First-principles data

According to SevenNet-0 (machine-learned potential), Pb3SSe2 (Immm) has a unit cell volume (12 atoms) of 348.9 Å³.
At the rev-vdW-DF2 level, CdSiS2 (P-6m2) shows a unit cell volume (8 atoms) of 179.6 Å³.
At the r2SCAN level, spinel CdY2S4 (Fd-3m) shows a unit cell volume of 1424 Å³, a number of atoms in the cell of 56 and a volume per atom of 25.42 Å³.
According to HSE06, Fe4As3PTe4 (P1) has a unit cell volume of 207.4 Å³ and a number of atoms in the cell of 12.
At the SevenNet-0 (machine-learned potential) level, LaGdO3 (lanthanum gadolinium oxide) (P2/c) shows a unit cell volume (Z = 4) of 310.3 Å³ and a volume per atom of 15.51 Å³.
At the LDA level, Pt2NCl (P-4m2) shows a unit cell volume (Z = 1) of 58.62 Å³ and a volume per atom of 14.65 Å³.
According to PBE, NaGdF4 (sodium gadolinium fluoride) (I4_1/a) has a unit cell volume of 345.6 Å³ and a number of formula units Z of 4.
At the PET-OMat-S (machine-learned potential) level, NiPdCo (P3m1) shows a unit cell volume of 37.59 Å³, a number of atoms in the cell of 3 and a volume per atom of 12.53 Å³.
According to r2SCAN, Nb4BeLi2O8 (R-3m) has a unit cell volume (hexagonal axes, Z = 6) of 894.6 Å³.
According to HISS, In4AsPBi2 (I-4) has a unit cell volume of 503.5 Å³ and a number of formula units Z of 2.
At the PET-MAD-S 1.6 (machine-learned potential) level, Pd2SrP2 (I4/mmm) shows a unit cell volume (10 atoms) of 176.2 Å³.
According to r²SCAN+U, Ca2MgFeC4O12 (P-1) has a unit cell volume of 216.2 Å³ and a number of atoms in the cell of 20.